Calculated properties

Within HSE06 hybrid DFT, CaLa2ZnTi2O9 (space group P21/c) is found to have a calculated band gap of 4.58 eV.
Within HSE06 hybrid DFT, In2Ga2ZnCuO8 (space group Pm) (-1% strain applied along the [010] axis) is found to have a calculated band gap of 1.91 eV.
Within HSE06 hybrid DFT, SrBiPaO2 (space group I4mm) is found to have a calculated band gap of 0.46 eV.
Within mBEEF, WCu7 (space group Fm-3m) is found to have a calculated band gap of 0.00 eV.
ordered Cd0.2Hg0.6Zn0.2S (space group R3m) (pressurized to 1 GPa) was studied in r2SCAN50, where its calculated band gap equals 3.37 eV.
Within HSE06 hybrid DFT, SrMgAg2In2 (space group P-3m1) (+0.5% biaxial strain in the (0001) plane) is found to have a calculated band gap of 0.00 eV.
Within HSE06 hybrid DFT, Li2MgNi3H9 (space group P-3m1) ((0001) biaxial strain, ε∥ = +3%, ε⊥ = 0) is found to have a calculated band gap of 0.00 eV.
the AgZnGaSe3(010) surface (space group Cm) (thickness t = 6.0 Å) was studied in PBEsol+D3(BJ), where its calculated band gap equals 1.58 eV.
Within HSE06 hybrid DFT, BaEr2Se4 (space group Pnma) (remark: 4f levels left out) is found to have a calculated band gap of 2.10 eV.
TiTaMnCo (space group F-43m) was studied in r2SCAN meta-GGA, where its calculated band gap equals 0.00 eV.
Within r2SCAN+rVV10, Mg2Ga2Te5 (space group P-3m1) is found to have a calculated band gap of 0.44 eV.
Within BEEF-vdW, Ga3AlP3N (space group Pmm2) is found to have a calculated band gap of 0.16 eV.
Cu3W13 (space group Amm2) was studied in r2SCAN meta-GGA, where its calculated band gap equals 0.00 eV.
C12H22N2O2S2 (space group P-1) was studied in r2SCAN+rVV10, where its calculated band gap equals 4.37 eV.
Within HSE06 hybrid DFT, KCaP3O9 (space group P-6c2) is found to have a calculated band gap of 7.04 eV.
Mg16Sn15O45(NO3) (space group R3) was studied in r2SCANh, where its calculated band gap equals 2.85 eV.